Calculated properties

Crystal, Space group, Functional, Volume of the unit cell [Å³], Number of atoms in the cell, Volume per atom [Å³]
InGaAl2Sb4, Pm, DFT (PBE), 253.3, 8, 31.67